compound; space group; method; result
tetragonal TaMn(112) surface; P4/nmm, #129; r2SCAN meta-GGA; vacuum work function 3.85 eV
orthorhombic Sc4CoGa3; Pmm2, #25; DFT (PBEsol); formation energy from the elements -0.55 eV per atom